DFT results

## CaBi (space group #12)
r2SCAN+rVV10 results
E_hull: 62 meV per atom
energy of cohesion: 3.26 eV atom⁻¹
electronic DOS g(E_F): 0.20 per eV per atom
Sommerfeld constant without mass enhancement: 0.92 mJ/(mol K²)
mass density: 6.56 g/cm³
E_form (SOC): -0.867 eV atom⁻¹

## Ba5Bi2Sb (space group Pbam)
r2SCAN+rVV10 results
E_hull: 31 meV per atom
energy of cohesion: 3.54 eV atom⁻¹
electronic DOS g(E_F): 0.09 per eV per atom
Sommerfeld constant without mass enhancement: 1.76 mJ/(mol K²)
mass density: 5.79 g/cm³
E_form (SOC): -1.148 eV atom⁻¹

## Zr2FeCo3 (space group P63/mmc)
DFT-r2SCAN results
E_hull: 64 meV per atom
energy of cohesion: 5.26 eV atom⁻¹
electronic DOS g(E_F): 0.75 per eV per atom
Sommerfeld constant without mass enhancement: 10.62 mJ/(mol K²)
mass density: 8.08 g/cm³

## CaAu2Al (space group #194)
DFT-r2SCAN results
E_hull: 40 meV per atom
energy of cohesion: 3.84 eV atom⁻¹
electronic DOS g(E_F): 0.35 per eV per atom
Sommerfeld constant without mass enhancement: 3.28 mJ/(mol K²)
mass density: 9.22 g/cm³
E_form (SOC): -0.724 eV atom⁻¹

## Sc6Zr2Ag (space group P-62m)
DFT-r2SCAN results
E_hull: 26 meV per atom
energy of cohesion: 4.31 eV atom⁻¹
electronic DOS g(E_F): 0.88 per eV per atom
Sommerfeld constant without mass enhancement: 18.63 mJ/(mol K²)
mass density: 4.44 g/cm³

## Sc6NiP2 (space group P-62m)
DFT-r2SCAN results
E_hull: 38 meV per atom
energy of cohesion: 4.82 eV atom⁻¹
electronic DOS g(E_F): 0.60 per eV per atom
Sommerfeld constant without mass enhancement: 12.60 mJ/(mol K²)
mass density: 3.82 g/cm³

## SrAgZn2 (space group #160)
DFT-r2SCAN results
E_hull: 51 meV per atom
energy of cohesion: 2.12 eV atom⁻¹
electronic DOS g(E_F): 0.49 per eV per atom
Sommerfeld constant without mass enhancement: 4.64 mJ/(mol K²)
mass density: 5.75 g/cm³

## ordered Mg0.25Zn0.75 (space group #59)
DFT-r2SCAN results
E_hull: 54 meV per atom
energy of cohesion: 1.60 eV atom⁻¹
electronic DOS g(E_F): 0.24 per eV per atom
Sommerfeld constant without mass enhancement: 0.56 mJ/(mol K²)
mass density: 5.68 g/cm³

## RuB4 (space group #59)
DFT-r2SCAN results
E_hull: 98 meV per atom
energy of cohesion: 6.30 eV atom⁻¹
electronic DOS g(E_F): 0.05 per eV per atom
Sommerfeld constant without mass enhancement: 0.65 mJ/(mol K²)
mass density: 5.94 g/cm³

## NaPd2PtSi2 (space group #44)
DFT-r2SCAN results
E_hull: 0.0 meV per atom
energy of cohesion: 4.72 eV atom⁻¹
electronic DOS g(E_F): 0.22 per eV per atom
Sommerfeld constant without mass enhancement: 3.18 mJ/(mol K²)
mass density: 8.25 g/cm³
E_form (SOC): -0.656 eV atom⁻¹

## Mn3Nb(PO4)6 (space group #146)
DFT-r2SCAN results
E_hull: 43 meV per atom
energy of cohesion: 5.31 eV atom⁻¹
electronic DOS g(E_F): 0.39 per eV per atom
Sommerfeld constant without mass enhancement: 31.3 mJ/(mol K²)
mass density: 3.26 g/cm³

## Gd3Mg3HgGa2 (space group #189)
DFT-r2SCAN results
E_hull: 0.0 meV per atom
energy of cohesion: 3.13 eV atom⁻¹
electronic DOS g(E_F): 0.37 per eV per atom
Sommerfeld constant without mass enhancement: 7.83 mJ/(mol K²)
mass density: 6.95 g/cm³
E_form (SOC): -0.553 eV atom⁻¹

## VCu3Au12 (space group #123)
DFT-r2SCAN results
E_hull: 42 meV per atom
energy of cohesion: 3.61 eV atom⁻¹
electronic DOS g(E_F): 0.43 per eV per atom
Sommerfeld constant without mass enhancement: 16.0 mJ/(mol K²)
mass density: 16.52 g/cm³
E_form (SOC): -0.031 eV atom⁻¹

## epsilon-Cu3Sn (space group Pmmn)
DFT-r2SCAN results
E_hull: 32 meV per atom
energy of cohesion: 3.70 eV atom⁻¹
electronic DOS g(E_F): 0.26 per eV per atom
Sommerfeld constant without mass enhancement: 2.48 mJ/(mol K²)
mass density: 9.16 g/cm³
E_form (SOC): 0.034 eV atom⁻¹
experiment: density = 8.9 g/cm³ (orthorhombic Cu3Ti type), formation enthalpy = -32.8 kJ/mol (orthorhombic Cu3Ti type)

## YTa2Ge2 (space group I4/mmm)
DFT-r2SCAN results
E_hull: 46 meV per atom
energy of cohesion: 6.16 eV atom⁻¹
electronic DOS g(E_F): 0.30 per eV per atom
Sommerfeld constant without mass enhancement: 3.55 mJ/(mol K²)
mass density: 10.2 g/cm³
E_form (SOC): -0.601 eV atom⁻¹

## MgAg5Au5 (space group #2)
DFT-r2SCAN results
E_hull: 99 meV per atom
energy of cohesion: 3.10 eV atom⁻¹
electronic DOS g(E_F): 0.24 per eV per atom
Sommerfeld constant without mass enhancement: 6.4 mJ/(mol K²)
mass density: 12.83 g/cm³
E_form (SOC): -0.090 eV atom⁻¹